Simulation summary

Calculations on TiWMoAl5 (P4/mmm) with PET-OMat-S (machine-learned potential) yield a single-crystal elastic constant C44 of 75.88 GPa and a ν_VRH of 0.337.
With PET-MAD-S 1.6 (machine-learned potential), we obtain for Ta2WCN2 (P-6m2) a single-crystal elastic constant C44 of 164.6 GPa, a ν_VRH of 0.231, a polycrystalline longitudinal elastic wave velocity vl of 5.893 km s⁻¹, an isotropic aggregate VS of 3.486 km s⁻¹ and a ΘD (elastic) of 519.7 K.